Computed values

DFT (r2SCAN) run on tetragonal PbSiO4 in I4_1md, #109 finished: cell volume V (24 atoms) = 262.0 Å³
DFT (r2SCAN) run on monoclinic Ba2NdBiO6 in P2_1/c, #14 finished: cell volume V = 334.2 Å³, number of formula units Z = 2, volume per atom = 16.71 Å³
hybrid DFT (HSE06) run on monoclinic Pd3Se4 in C2/m, #12 finished: cell volume V = 272.6 Å³, number of atoms in the cell = 14
optPBE-vdW run on orthorhombic LaYPtRh in Amm2, #38 finished: cell volume V (8 atoms) = 187.7 Å³
hybrid DFT (HSE06) run on triclinic Pd2CoNiSb8 in P-1, #2 finished: cell volume V (12 atoms) = 255.6 Å³
Stillinger-Weber (force field) run on Hg2SeS in P-4m2 finished: cell volume V = 106.3 Å³, number of formula units Z = 1
DFT (PBEsol) run on tetragonal BaYCuNiO5 in P4mm, #99 finished: cell volume V = 107.4 Å³, number of formula units Z = 1, volume per atom = 11.94 Å³
DFT (PBEsol) run on NP-LaPdSn finished: cell volume V (Z = 4) = 283.3 Å³